{"formula": "BaSrInSn", "sg": "Amm2, No. 38", "xc": "r2SCAN meta-GGA", "electric field gradient V_zz at Ba [×10²¹ V/m²]": 3.79, "quadrupole asymmetry parameter for barium": 0.53, "size of the Ba NMR quadrupolar coupling C_Q [MHz]": 21.6, "highest Ba NQR frequency [MHz]": 11.3, "electric field gradient V_zz at Sr [×10²¹ V/m²]": 1.40, "quadrupole asymmetry parameter for strontium": 0.78}